Within r²SCAN, PdPtCuGa in Pmmm (remark: metallic, and in good metals electrons carry most of the heat) is found to have a K/G of 2.62, a longitudinal wave speed cL of 4.72 km s⁻¹, a S-wave velocity VS of 2.37 km s⁻¹, an average sound speed v_avg of 2.66 km s⁻¹, a Debye temperature of 330 K and a minimal lattice thermal conductivity (k_min) of 0.91 W/(m K). RuSrO4F in C2/m was studied in r²SCAN, where its formation energy equals -1.8 eV/atom. Within r2SCAN+rVV10 with HSE06 band edges, an Ag_Cd center in Ruddlesden-Popper rubidium tetrachlorocadmate is found to have a zero-phonon energy for electron capture at a centre of charge 0 of 2.71 eV, a relaxation energy for electron capture in charge state 0 of 0.90 eV, an average vibrational quantum for electron capture by a centre of charge 0 of 28 meV, a lower limit of the Huang-Rhys parameter for electron capture at q = 0 of 32.3, a classical electron capture barrier ΔEb (initial charge 0) of 0.91 eV and a PL band maximum ħω_max for radiative capture of a CBM electron in charge state 0 of 1.81 eV. Ba7Ca2Mn3V2O20 in R-3m was studied in r2SCAN+U, where its in-plane electron effective mass m*ab equals 5.7 m0. Within r2SCAN+rVV10 shifted to the HSE06 gap, Bi2PaRb in R-3m is found to have a long-wavelength refractive index of 3.40, an ε_inf of 11.5, a refractive index at 589 nm of 3.56, an optical birefringence (λ → ∞) of 0.907, a birefringence value (Δn) at λ = 589 nm of 0.443 and a photon energy hν at the 1 per micron onset of direct absorption of 1.55 eV. CdAsP in Pna21 was studied in r²SCAN, where its net spin moment equals 0.0 μB per atom. Within r2SCAN with HSE06 band edges, a Zn_Al center in AlZn2CuS4 in I-42m (remark: further charges may be stable) is found to have a no. of unpaired electrons for defect charge 0 of 1 and a no. of unpaired electrons for defect charge -1 of 0.00. Pd2CaGe2 in P4/nmm was studied in r²SCAN, where its minimum Pd–Ge interatomic distance equals 2.47 Å and its minimum Ca–Pd interatomic distance equals 3.24 Å.